Simulation summary

## monoclinic Rb₃Pm₂ScTe₆ (space group C2/m)
r²SCAN+rVV10 results
cell volume: 883.7 Å³
number of formula units Z: 2

## rhombohedral NiSnS₂Br₂ (space group R-3m)
r²SCAN+rVV10 results
unit cell volume (hexagonal axes): 419.6 Å³
number of atoms in the cell: 18
volume per atom: 23.31 Å³